Computed values

Q: What does HSE give for Sc2AuIn (P4/mmm)?
A: The conventional cell volume (4 atoms) is 84.38 Å³ and the volume per atom is 21.10 Å³.

Task: estimate the PET-OMAD-S+D3(BJ) (machine-learned potential) result for triclinic C$_{12}$H$_{18}$Cd$_{2}$Cl$_{4}$N$_{6}$S$_{2}$ (P$\bar{1}$, no. 2).
Answer: volume of the unit cell 501.1 Å³ and number of formula units Z 1

Q: What does r²SCAN give for WO2 (Pbca)?
A: The conventional cell volume (Z = 8) is 266.6 Å³.

Task: estimate the r²SCAN result for ZrAg4 (Immm).
Answer: volume of the unit cell 181.5 Å³ and number of formula units Z 2

Q: What does r²SCAN give for rhombohedral Ba$_{3}$La$_{3}$Ti$_{4}$NbO$_{18}$ (R3m, no. 160)?
A: The conventional cell volume (hexagonal axes, 87 atoms) is 1120 Å³ and the volume per atom is 12.87 Å³.

Q: What does Stillinger-Weber (force field) give for trigonal ZnHgTe$_{2}$ (P3m1, no. 156)?
A: The unit cell volume is 123.5 Å³ and the number of formula units Z is 1.

Task: estimate the r²SCAN result for trigonal Y$_{3}$GeS$_{2}$ (P3$_{1}$12, no. 151).
Answer: cell volume V 409.1 Å³, number of atoms in the cell 18 and volume per atom 22.73 Å³

Task: estimate the MACE-MPA-0 (machine-learned potential) result for orthorhombic TaIr (Cmcm, no. 63).
Answer: volume of the unit cell (Z = 4) 130.7 Å³

Task: estimate the r²SCAN+U+rVV10 result for Tl2CoPdCl6 (P4/mmm).
Answer: unit cell volume 233.6 Å³ and number of atoms in the cell 10

Q: What does r²SCAN give for Cu2SbS (P-3m1)?
A: The cell volume V (8 atoms) is 154.7 Å³.

Task: estimate the r²SCAN result for BaCaMgTe3 (Pnma).
Answer: unit cell volume (Z = 4) 841.7 Å³ and volume per atom 35.07 Å³

Task: estimate the GGA-PBEsol result for tetragonal Ta$_{2}$VSi$_{2}$ (P4/mbm, no. 127).
Answer: unit cell volume 146.7 Å³, number of atoms in the cell 10 and volume per atom 14.67 Å³

Task: estimate the r²SCAN result for tetragonal Zr$_{2}$Pd$_{2}$InSb (I$\bar{4}$2d, no. 122).
Answer: unit cell volume 515.3 Å³ and number of atoms in the cell 24

Task: estimate the MACE-MPA-0 (machine-learned potential) result for Ti2Pd3 (C2/m).
Answer: unit-cell volume (10 atoms) 155.5 Å³

Q: What does r²SCAN give for tetragonal Zr$_{5}$Ga (P4/mmm, no. 123)?
A: The cell volume V (6 atoms) is 131.6 Å³.

Task: estimate the WC result for MgBiO3 (R-3).
Answer: unit cell volume (hexagonal axes) 406.2 Å³, number of atoms in the cell 30 and volume per atom 13.54 Å³

Q: What does r²SCAN+rVV10 give for orthorhombic Na$_{2}$SnS$_{2}$ (Pnma, no. 62)?
A: The volume of the unit cell (Z = 4) is 503.6 Å³.

Q: What does CHGNet 0.3.0 (machine-learned potential) give for monoclinic Cu$_{2}$HgGeSeTe$_{3}$ (Cm, no. 8)?
A: The volume of the unit cell is 447.8 Å³ and the number of formula units Z is 2.

Task: estimate the PET-OMat-S (machine-learned potential) result for Ir4AgCu (Amm2).
Answer: volume of the conventional unit cell 175.7 Å³ and number of formula units Z 2

Q: What does PET-OMAD-S (machine-learned potential) give for KRb2Cu3P2 (R-3m)?
A: The conventional cell volume (hexagonal axes) is 585.6 Å³, the number of atoms in the cell is 24 and the volume per atom is 24.40 Å³.

Task: estimate the DFT-LDA result for rhombohedral CdZnSe$_{2}$ (R3m, no. 160).
Answer: cell volume V (hexagonal axes) 290.0 Å³ and number of formula units Z 3

Q: What does MACE-MPA-0 (machine-learned potential) give for monoclinic Pd$_{4}$CuAuSn$_{4}$ (C2/m, no. 12)?
A: The unit-cell volume (20 atoms) is 393.6 Å³.

Task: estimate the r²SCAN+rVV10 result for Cd₄SSeTe₂ (Pmm2).
Answer: volume of the unit cell 203.6 Å³ and number of formula units Z 1

Q: What does r²SCAN give for ScAlGa (Cmcm)?
A: The conventional cell volume (Z = 4) is 217.4 Å³ and the volume per atom is 18.12 Å³.

Q: What does r²SCAN+U give for monoclinic LiMnGaF$_{7}$ (C2, no. 5)?
A: The cell volume is 439.2 Å³, the number of formula units Z is 4 and the volume per atom is 10.98 Å³.

Task: estimate the r²SCAN+SOC result for Mo3As (Pm-3n).
Answer: unit-cell volume 120.3 Å³ and number of formula units Z 2

Q: What does PET-OMat-S+D3(BJ) (machine-learned potential) give for trigonal WSSe (P3m1, no. 156)?
A: The unit cell volume (Z = 4) is 225.1 Å³.

Q: What does PET-OMat-S (machine-learned potential) give for tetragonal Hf$_{2}$CN (I4$_{1}$/amd, no. 141)?
A: The unit cell volume is 193.8 Å³ and the number of formula units Z is 4.

Q: What does GGA-PBEsol give for rhombohedral La$_{2}$CF (R$\bar{3}$m, no. 166)?
A: The unit cell volume (hexagonal axes, Z = 3) is 226.7 Å³.

Q: What does MEAM (force field) give for trigonal Fe$_{7}$Co$_{3}$ (P3m1, no. 156)?
A: The unit cell volume (10 atoms) is 115.5 Å³.

Q: What does GGA-PBEsol give for ilmenite-type MnSnO3 (R-3)?
A: The cell volume (hexagonal axes, 30 atoms) is 358.9 Å³.

Q: What does r²SCAN give for CsReON2 (Pbcm)?
A: The volume of the conventional unit cell (20 atoms) is 417.2 Å³ and the volume per atom is 20.86 Å³.